DFT results

1. V2CO in P63/mmc: LDA unit-cell volume (8 atoms) 70.42 Å³
2. NaRh3O6 in Pmm2: r2SCAN unit cell volume 526.0 Å³, number of formula units Z 4, volume per atom 13.15 Å³
3. K2CaCd2S4 in C2/m: r2SCAN+rVV10 volume of the conventional unit cell (Z = 2) 459.9 Å³
4. B2 TiRu: MS2 cell volume V (2 atoms) 28.84 Å³, volume per atom 14.42 Å³
5. Pt2Te in P63/mmc: r2SCAN unit cell volume 117.4 Å³, number of atoms in the cell 6
6. Mg4Te3Se in P-43m: PET-MAD-S 1.6 (machine-learned potential) unit cell volume 253.9 Å³, number of formula units Z 1, volume per atom 31.74 Å³
7. SnSi6Ge7 in C2: GFN1-xTB (tight binding) volume of the conventional unit cell 662.0 Å³, number of atoms in the cell 28, volume per atom 23.64 Å³
8. SrPdZnGa2 in I-4m2: rVV10 unit cell volume (10 atoms) 212.6 Å³
9. Ag3In3N2Bi2 in P4mm: PBEsol volume of the conventional unit cell (10 atoms) 205.5 Å³
10. Sr2Pd6GaP in R-3m: r2SCAN conventional cell volume (hexagonal axes, 30 atoms) 609.9 Å³, volume per atom 20.33 Å³
11. Mg2Sc2N2SO in I4/mmm: MACE-MPA-0 (machine-learned potential) unit cell volume (16 atoms) 195.6 Å³
12. Hf3S5Se in R3: r2SCAN+D3(BJ) cell volume (hexagonal axes, 27 atoms) 613.7 Å³